DFT results

## GaAl2As3 in P3m1
DFT (LDA) results
unit cell volume (Z = 1): 134.2 Å³

## C2MgN2Se2 in P21/c
r2SCAN+D3(BJ) results
unit-cell volume (Z = 2): 270.6 Å³